{"formula": "Y₄C₂Te", "sg": "R3̄m, rhombohedral", "xc": "r²SCAN+rVV10", "monolayer total magnetic moment [μB per formula unit]": 1.88, "vertical distance between the top and bottom atoms of a layer [Å]": 9.58, "layer strain upon isolation from the bulk [%]": 0.2, "basal spacing of the crystal [Å]": 13.22, "nearest atom-pair distance across the interlayer gap [Å]": 4.18}